Calculated properties

With GFN1-xTB (tight binding), we obtain for SiSn [P6$_3$/mmc] a unit cell volume of 75.40 Å³ and a number of formula units Z of 2.
With DFT (r2SCAN), we obtain for CdI2-type magnesium diiodide [P$\bar{3}$m1] a unit cell volume (3 atoms) of 108.6 Å³.